Simulation summary

## Co1 Ir2 (space group No. 12), (100) facet, d_slab = 9.3 Å
PBEsol results
γ_surf: 3.33 J m⁻²

## C16H10HgN4O2 (space group No. 2), at 4.5 GPa
LDA results
calculated lowest direct band-gap energy E_dir: 1.383 eV

## orthorhombic yttrium fluoride, lithium interstitial defect (Li_i), in the growth environment that most promotes this defect
r2SCAN with HSE06 band edges results
remark: further charges may be stable
formation energy with the Fermi level at midgap: -1.60 eV

## Ag1 Ge1 La3 S7 (space group No. 173)
r²SCAN results
no: 2.590
index of refraction for c-polarized light: 2.584

## B2 Ba3 O12 Ti3 (space group No. 189), (21-31) facet
r²SCAN results
γ_surf: 1.11 J m⁻²

## C1 Pd1 Ti2 (space group No. 194)
r2SCAN+DMFT at 600 K with a fixed double counting results
proportion of states on the magnetic ions at the poorer edge of the DMFT band gap, defined as 0 if the gap is absent or set by a broad band: 0.00 %

## Co2 La1 Ti2 (space group No. 139)
r²SCAN results
mean atomic volume: 17.6 Å^3/atom

## cubic RbF (100)/cubic Ba2MgWO6 (100)
r2SCAN+rVV10 results
ideal work of separation: 1.68 J m⁻²
shortest nearest-neighbor distance across the interface: 1.99 Å
potential step due to the interface dipole: -2.33 eV

## Co1 In1 Re1 (space group No. 107)
PBEsol results
lowest zone-center optical phonon frequency (negative if imaginary): 98.16 cm⁻¹

## N4 Na2 Nb1 P1 (space group No. 82)
r²SCAN results
zz component of the Nb electric-field-gradient tensor in its principal axis system: -1.98 ×10²¹ V/m²
electric field gradient asymmetry η at the niobium nucleus: 0.00
absolute value of eQV_zz/h at the niobium nucleus: 15.3 MHz
highest zero-field quadrupole resonance frequency of the Nb nuclei: 2.55 MHz
zz component of the P electric-field-gradient tensor in its principal axis system: 0.086 ×10²¹ V/m²
electric field gradient asymmetry η at the phosphorus nucleus: 0.00

## sodium strontium orthoborate (NaSrBO3) (space group No. 14)
r²SCAN results
absolute value of eQV_zz/h at the strontium nucleus: 29.0 MHz
highest zero-field quadrupole resonance frequency of the Sr nuclei: 4.66 MHz
zz component of the B electric-field-gradient tensor in its principal axis system: 2.65 ×10²¹ V/m²
electric field gradient asymmetry η at the boron nucleus: 0.02
absolute value of eQV_zz/h at the boron nucleus: 2.60 MHz
highest zero-field quadrupole resonance frequency of the B nuclei: 1.30 MHz

## cubic LuPd (100)/zinc-blende BN (110)
r2SCAN+rVV10 results
remark: this method failed a lab check: work of separation
ideal work of separation: 2.23 J m⁻²

## SrZnAsI (space group R-3m)
r2SCAN+rVV10 results
hole effective mass mh* in the (001) plane: 0.54 m_0
c-axis hole mass mh,c: 50 m_0

## fergusonite lutetium niobate, nickel replacing niobium (NiNb)
r2SCAN with HSE06 band edges results
remark: further charges may be stable
PL band width W(300 K) for hole capture by the -3 state: 0.56 eV

## Cr1 F8 V1 (space group No. 2)
r2SCAN+U results
calculated minimum direct energy gap: 1.67 eV

## MnTaNb2S6 (space group P63/mcm)
r2SCAN+rVV10 results
volumetric mass density: 5.62 g/cm^3
energy above the convex hull of competing phases: 0 meV atom⁻¹
E_coh per atom: 5.71 eV/atom
density of states at the Fermi level: 0.31 per eV per atom

## Cu2 Ga2 S1 Se3 (space group No. 5)
HSE06 results
calculated minimum direct energy gap: 1.55 eV
volumetric mass density: 5.22 g/cm^3
energy above the convex hull of competing phases: 5 meV atom⁻¹
experiment: CuGaS0.5Se1.5 (alloy, I-42d): optical gap = 1.67 eV (absorption)

## As1 Sb1 Se1 Sn1 (space group No. 160)
r2SCAN with spin–orbit coupling results
r2SCAN Eg w/ SOC: 0.98 eV

## Cs1 P3 Si2 (space group No. 15)
r²SCAN results
mean atomic volume: 24.6 Å^3/atom

## As1 Sn4 (space group No. 166)
r²SCAN results
magnetic moment: 0.00 μB/atom

## Ba1 Ce1 Cl8 Na2 (space group No. 10)
r2SCAN+rVV10 results
absolute value of eQV_zz/h at the barium nucleus: 41.5 MHz
highest zero-field quadrupole resonance frequency of the Ba nuclei: 23.9 MHz

## P1 Pt1 Sc1 (space group No. 62), (100) facet, terminated by Sc over Pt
r²SCAN results
mean in-plane tensile surface stress: -0.5 N/m

## yttrium bromide (YBr3) (space group No. 148), conduction-band electrons
HSE06 with spin–orbit coupling results
thermopower at 900 K for a doping level of 1e+18 cm⁻³: -805 μV K⁻¹
thermopower at 900 K for a doping level of 1e+19 cm⁻³: -606 μV K⁻¹
thermopower at 900 K for a doping level of 1e+20 cm⁻³: -408 μV K⁻¹
thermopower at 900 K for a doping level of 1e+21 cm⁻³: -209 μV K⁻¹

## D019 Mn3Ge
PBEsol results
spin magnetic moment of Mn: 1.69 μ_B
experiment: ordered moment = 2 μB (hexagonal, for Mn, neutron diffraction)

## Ag2 Se3 Sn1 (space group No. 36), (010) facet, d_slab = 11.0 Å
PBEsol results
surface electron affinity: 4.91 eV

## Au5 Pd6 Y1 (space group No. 65)
r²SCAN results
ΔEf: -0.39 eV/atom

## As1 Ca1 Rb1 (space group No. 129)
r2SCAN+rVV10 results
mean atomic volume: 34.4 Å^3/atom

## face-centered cubic Rh (100)/cubic ScS (100)
r2SCAN+rVV10 results
ideal work of separation: 3.06 J m⁻²
shortest nearest-neighbor distance across the interface: 2.34 Å
work function of Rh minus that of ScS: 2.43 eV

## MgZn2F6 (space group P-31m), holes
r2SCAN with spin–orbit coupling results
thermopower at 600 K for a doping level of 1e+18 cm⁻³: 831 μV K⁻¹
thermopower at 600 K for a doping level of 1e+19 cm⁻³: 633 μV K⁻¹
thermopower at 600 K for a doping level of 1e+20 cm⁻³: 436 μV K⁻¹
thermopower at 600 K for a doping level of 1e+21 cm⁻³: 245 μV K⁻¹

## Ag1 Cd2 In1 S4 (space group No. 31)
r²SCAN results
B0: 59 GPa

## C3 Cr2 Er2 (space group No. 12)
r²SCAN results
remark: metallic, and in good metals electrons carry most of the heat
Pugh's ratio B/G: 1.95
longitudinal elastic wave velocity (vl): 5.63 km s⁻¹
transverse speed of sound: 3.10 km s⁻¹
mean sound speed: 3.46 km s⁻¹
Debye temperature θD: 437 K
amorphous limit of the lattice thermal conductivity: 1.2 W/(m K)

## BaRu2B2 (space group I4/mmm)
r²SCAN results
energy above the convex hull of competing phases: -43 meV atom⁻¹
density of states at the Fermi level: 0.48 per eV per atom